First-principles data

* InAu2Ca (P63/mmc, #194): r2SCAN+SOC (remark: doubtful: it includes the strain energy of another functional's geometry) formation energy -0.68 eV/atom
* monazite cerium phosphate: GGA-PBE formation energy -2.92 eV/atom; vs experiment: formation enthalpy = -1939 kJ/mol (monoclinic)
* ZnBeB (F-43m, #216): AM05 formation energy 0.28 eV/atom
* Fe2Ir (C2/m): HSE (remark: doubtful: it includes the strain energy of another functional's geometry) formation energy -0.20 eV/atom
* AlPSe2S2 (P222, #16): r²SCAN formation energy -0.57 eV/atom
* PdSr6N (C2/m, #12): r2SCAN+rVV10 formation energy -0.38 eV/atom
* Ga16ZnPb7Te16Se16 (P1, #1): HSEsol formation energy -0.53 eV/atom
* TiGeSi2O8 (Pm): LDA (remark: doubtful: it includes the strain energy of another functional's geometry) formation energy -2.85 eV/atom
* Y2MgN (P63/mmc): r²SCAN formation energy -0.92 eV/atom
* ordered ZnTe0.5Se0.5 (R3m, #160): r²SCAN formation energy -0.68 eV/atom
* GaAg2Y (Pmma, #51): r²SCAN formation energy -0.24 eV/atom
* NiPtIrHf (Pmmm, #47): rMS-RPBEl formation energy -0.84 eV/atom
* BaMgGa (P4/nmm): LAK formation energy -0.33 eV/atom
* Hf3SSe5 (P31m, #157): SCAN (remark: doubtful: it includes the strain energy of another functional's geometry) formation energy -1.54 eV/atom
* cobalt metaphosphate (CoP2O6) (P-31m, #162): LDA (remark: not the ground state; doubtful: it includes the strain energy of another functional's geometry) formation energy -1.99 eV/atom
* PtCo3Ge4 (C2/m, #12): r2SCAN+rVV10 formation energy -0.13 eV/atom